Calculated properties

Task: estimate the HSE06 result for CaB2C2 [I4/mcm].
Answer: total magnetic moment per formula unit 0.00 μB

Task: estimate the r2SCAN result for Fe6Ge2Si [P-62m].
Answer: magnetic moment per formula unit 13.16 μB

Task: estimate the r2SCAN result for VBr2Cl [Ama2] (remark: another spin order may be lower).
Answer: net magnetic moment per formula unit 2.0 μB

Q: What does r2SCANh give for GaSe [I4/mcm]?
A: The magnetic moment per formula unit is 0.00 μB.

Task: estimate the r2SCAN+D4 result for AlSiSe3 [P-31m].
Answer: net moment 0.00 μB/formula unit

Task: estimate the r2SCAN+U+rVV10 result for WSF4 [Pca21].
Answer: magnetic moment per formula unit 0.00 μB

Task: estimate the r2SCAN result for PuWN3 [R3c].
Answer: total magnetic moment per formula unit 5.0 μB

Q: What does r2SCAN give for Ru5Si3 [Cm]?
A: The magnetic moment is 0.18 μB per formula unit.

Q: What does WC give for BaSrRu2O6 [P4/mmm]?
A: The total magnetic moment per formula unit is 3.69 μB.

Q: What does HSE06 give for Li3PO2F4 [Amm2]?
A: The total spin moment is 0.00 μB/formula unit.

Q: What does r2SCAN give for NaSr2Fe3O6 [Fmmm]?
A: The total spin moment per formula unit is 0.00 μB.

Task: estimate the r2SCAN+rVV10 result for SrRh4Sb2 [I4/mcm].
Answer: net moment 1.24 μB per formula unit